Task: estimate the r2SCAN meta-GGA result for the 119Sn Mössbauer spectrum of HfZr2Sn2 (space group P4/mbm).
Answer: Sn isomer shift relative to CaSnO3 or SnO2 1.69 mm/s, tin quadrupole splitting Δ -0.78 mm/s, main component V_zz of the EFG tensor at Sn 9.10 ×10²¹ V/m² and quadrupole asymmetry parameter for tin 0.41